Si3Te2Se (space group P-3m1) / r2SCAN+rVV10 / unit cell volume: 135.3 Å³ / number of atoms in the cell: 6
ScGe2SbTe5 (space group P3m1) / rVV10 / volume of the conventional unit cell (9 atoms): 274.6 Å³
Na4AgF4Br (space group Cm) / r2SCAN / unit-cell volume: 317.2 Å³ / number of formula units Z: 2 / volume per atom: 15.86 Å³
Cs2MnF5 (space group P4/mmm) / r2SCAN+rVV10 / unit cell volume: 167.4 Å³ / number of formula units Z: 1
SrIr2In2 (space group Fmmm) / PET-OMAD-S (machine-learned potential) / cell volume: 440.4 Å³ / number of atoms in the cell: 20
ThRh3CdS2 (space group R-3m) / PBE / volume of the unit cell (hexagonal axes): 403.0 Å³ / number of formula units Z: 3
NbTiZnIn (space group P4mm) / PET-OMat-S (machine-learned potential) / volume of the conventional unit cell (Z = 1): 70.92 Å³
HfTaN (space group P4/nmm) / SG4 / cell volume V: 82.86 Å³ / number of formula units Z: 2
Ti2Pb (space group P6_3/mmc) / PBEsol / unit-cell volume (6 atoms): 111.0 Å³ / volume per atom: 18.51 Å³
TiNb3Co4Ni2Al2 (space group Cm) / PBEsol / unit cell volume (Z = 2): 309.5 Å³
MgSi2Se5 (space group Cmcm) / r2SCAN+rVV10 / unit cell volume: 1624 Å³ / number of atoms in the cell: 64
V6PtGa (space group Pm-3) / r2SCAN+SOC / unit cell volume (8 atoms): 108.3 Å³ / volume per atom: 13.54 Å³